1. PbAl2ZrO6 in P-3m1, no. 164: r2SCAN+rVV10 volume of the unit cell 121.2 Å³, number of atoms in the cell 10
2. copper indium telluride (CuInTe2) in P4/mmm, no. 123: PET-OMAD-S (machine-learned potential) volume of the unit cell 97.96 Å³, number of atoms in the cell 4
3. Ni3Fe3Se5S3 in Cm, no. 8: r2SCAN meta-GGA volume of the unit cell (Z = 2) 507.9 Å³
4. thallium hexafluoroarsenate (TlAsF6) in R-3, no. 148: DFT (PBE) (remark: doubtful) volume of the unit cell (hexagonal axes, Z = 3) 464.6 Å³, volume per atom 19.36 Å³
5. lanthanum tantalate (LaTaO4) in P-4m2, no. 115: r2SCAN meta-GGA volume of the unit cell (Z = 1) 75.19 Å³
6. nickel pyrovanadate (Ni2V2O7) in Fdd2, no. 43: r2SCAN+U volume of the unit cell (88 atoms) 1130 Å³
7. CeRu2P2 in I4/mmm, no. 139: DFT (PBEsol) volume of the unit cell 156.1 Å³, number of formula units Z 2
8. Ru5Ni3 in P-6m2, no. 187: DFT (PBEsol) volume of the unit cell (Z = 1) 99.25 Å³